{"compound": "Au2TeSe", "space_group": "Cm", "method": "r2SCAN+rVV10", "states at the Fermi level [per eV per atom]": 0.16}
{"compound": "Au2Ca3Ge3", "space_group": "Cmcm", "method": "r²SCAN", "states at the Fermi level [per eV per atom]": 0.34}
{"compound": "Zn3Ir2Ti3", "space_group": "P-62m", "method": "r²SCAN", "states at the Fermi level [per eV per atom]": 0.56}
{"compound": "AgPd3Mg5", "space_group": "P6_3/mcm", "method": "r²SCAN", "states at the Fermi level [per eV per atom]": 0.33}
{"compound": "TiFeSi2", "space_group": "Pbam", "method": "r²SCAN", "states at the Fermi level [per eV per atom]": 0.47}
{"compound": "Au2NiTe2", "space_group": "Ibam", "method": "r²SCAN", "states at the Fermi level [per eV per atom]": 0.61}
{"compound": "AuCo2Y6", "space_group": "Immm", "method": "r²SCAN", "states at the Fermi level [per eV per atom]": 0.89}
{"compound": "SnZn4Au3La2", "space_group": "P-4m2", "method": "r²SCAN", "states at the Fermi level [per eV per atom]": 0.63}
{"compound": "Al5PtNiSr", "space_group": "Imm2", "method": "r²SCAN", "states at the Fermi level [per eV per atom]": 0.29}
{"compound": "Bi4Pd2Ba3", "space_group": "C2/m", "method": "r2SCAN+rVV10", "states at the Fermi level [per eV per atom]": 0.19}
{"compound": "Al3Zr3N", "space_group": "Fd-3m", "method": "r²SCAN", "states at the Fermi level [per eV per atom]": 0.47}
{"compound": "Pt9ZrY2", "space_group": "P4/mmm", "method": "r²SCAN", "states at the Fermi level [per eV per atom]": 0.52}